Simulation summary

WC gives SrCaSn4 (P2/m, no. 10) a volume of the conventional unit cell of 186.5 Å³, a number of atoms in the cell of 6 and a volume per atom of 31.08 Å³.
DFT-HSE06 gives YCr2CoC (P4/mmm) (remark: doubtful: it relaxed to a cell whose proportions differ from the given one's by over 8%) a volume of the conventional unit cell (5 atoms) of 74.49 Å³.
DFT-r2SCAN gives Hf3Co4Ga (P4/mmm, no. 123) (remark: doubtful) a unit cell volume (Z = 1) of 118.3 Å³.
r2SCAN+rVV10 predicts that RbRa27In24OSe19 (Cm, no. 8) has a cell volume V of 5220 Å³, a number of atoms in the cell of 144 and a volume per atom of 36.25 Å³.
r2SCAN+rVV10 gives AgBi3 (P-1, no. 2) a unit-cell volume (Z = 20) of 2442 Å³.
DFT-r2SCAN predicts that InGeGaTe3 (Fmm2, no. 42) has a volume of the conventional unit cell of 676.2 Å³, a number of atoms in the cell of 24 and a volume per atom of 28.17 Å³.
r2SCAN+rVV10 predicts that Ca6Al2O (C2/m, no. 12) has a cell volume of 475.6 Å³, a number of formula units Z of 2 and a volume per atom of 26.42 Å³.
DFT-r2SCAN gives RbTa(BO3)2 (R-3m) a unit cell volume (hexagonal axes, 30 atoms) of 394.8 Å³.
DFT-PBE predicts that B2NP (R3m, no. 160) has a conventional cell volume (hexagonal axes) of 106.4 Å³ and a number of atoms in the cell of 12.
DFT-PBE gives BaSrHfNbO6 (I-4m2, no. 119) a unit-cell volume of 281.4 Å³ and a number of atoms in the cell of 20.
DFT-PBEsol gives PdAu3 (I4/mmm, no. 139) a cell volume V (8 atoms) of 130.5 Å³ and a volume per atom of 16.31 Å³.
DFT-r2SCAN predicts that CaCu2S2 (P-3m1, no. 164) has a unit cell volume (Z = 1) of 85.46 Å³.
MACE-MPA-0 (machine-learned potential) gives InGeTe2 (R-3m) a volume of the conventional unit cell (hexagonal axes) of 348.6 Å³ and a number of formula units Z of 3.
DFT-PBEsol gives Nb4W5 (I4/mmm, no. 139) a volume of the conventional unit cell of 294.8 Å³ and a number of atoms in the cell of 18.
DFT-r2SCAN predicts that Nb5Pb (Cmmm, no. 65) has a cell volume V of 226.0 Å³ and a number of formula units Z of 2.
DFT-PBEsol predicts that Ta2Ru (P-3m1) has a cell volume of 96.24 Å³, a number of atoms in the cell of 6 and a volume per atom of 16.04 Å³.
DFT-r2SCAN gives NaAgS (F-43m) a cell volume (Z = 4) of 246.0 Å³ and a volume per atom of 20.50 Å³.
DFT-r2SCAN predicts that MgIn2 (Cmcm) has a volume of the unit cell of 291.2 Å³ and a number of atoms in the cell of 12.
PET-OMat-S (machine-learned potential) gives NiRuAl3 (I4mm) a unit cell volume of 133.2 Å³, a number of formula units Z of 2 and a volume per atom of 13.32 Å³.
DFT (LDA) predicts that HfTiO4 (Pm) has a cell volume (6 atoms) of 59.35 Å³.
rMS-RPBEl gives Li2Ga2S3Se (C2) a unit cell volume (16 atoms) of 346.5 Å³.
DFT-r2SCAN gives high quartz (SiO2) a volume of the unit cell (Z = 3) of 122.8 Å³.
DFT-PBEsol predicts that Sr2MgAs2 (Cmc21) has a unit cell volume of 560.9 Å³, a number of atoms in the cell of 20 and a volume per atom of 28.05 Å³.
MACE-MPA-0 (machine-learned potential) predicts that YNbO4 (P21) has a unit cell volume (12 atoms) of 150.4 Å³.
DFT-r2SCAN gives CuBe2 (P-3m1, no. 164) a unit cell volume (Z = 1) of 27.33 Å³.
DFT-r2SCAN gives MnPtZn (P-62m, no. 189) a conventional cell volume (Z = 3) of 132.8 Å³ and a volume per atom of 14.76 Å³.
PBEsol+D3 gives Ga3AlAs4 (P3m1, no. 156) a cell volume of 181.1 Å³ and a number of atoms in the cell of 8.
DFT-r2SCAN predicts that PbMg18Hg17S36 (C2, no. 5) has a cell volume V of 3524 Å³ and a number of formula units Z of 2.
DFT-r2SCAN gives Cs2MgAuAs (P6_3/mmc, no. 194) a conventional cell volume of 383.2 Å³ and a number of formula units Z of 2.
DFT-HSE06 gives PuSe (Pm-3m) a unit cell volume of 47.23 Å³ and a number of formula units Z of 1.
DFT-PBE gives ScTaAl2Si2 (C2, no. 5) a cell volume V (12 atoms) of 198.9 Å³.
optB88-vdW predicts that TiNbC (R3m) has a cell volume V (hexagonal axes, Z = 3) of 123.7 Å³ and a volume per atom of 13.75 Å³.